DFT results

Crystal	Space group	Functional	Remark	Mixing energy relative to BeTe and BeO in the F-43m structure [meV/atom]
Be4TeO3	P-43m	r2SCAN meta-GGA	doubtful: the cell and its end members may not have kept one structure	794.9